Calculated properties

compound; symmetry; functional; colour parameter L*; a* value; b*; chroma C*
Mg3NiRh2Sn3; P-62m; r²SCAN; 75; 9; 6; 11
TaNiPd; Cmcm; r²SCAN; 78; -1; 1; 1
Y3Ni6Ga2; Im-3m; r²SCAN; 84; -3; 13; 13
ScPt2; C2/m; r²SCAN; 77; 1; 3; 3
Ag2V3TeS6; Amm2; r²SCAN; 70; 1; 5; 6
Cu3Zn; Imm2; r²SCAN; 91; 0.00; 11; 11
TiRhIr2; P4/mmm; r²SCAN; 84; -1; -3; 3
MgMnNiRh; F-43m; r²SCAN; 78; 0.00; 9; 9
La2MgZn5; Cmcm; r²SCAN; 82; -2; 0.00; 2
BaMg2Ni; Cmcm; r²SCAN; 81; 0.00; -2; 2
PdCuAl3; P3m1; r²SCAN; 77; -4; 0.00; 4
ScZrS2; R3m; r²SCAN; 78; 6; 9; 10